Task: estimate the r2SCAN meta-GGA result for cubic Cu3(AsF6)F6 (Im-3m).
Answer: log moment slope with log volume 0.08 and hydrostatic bulk modulus 90.1 GPa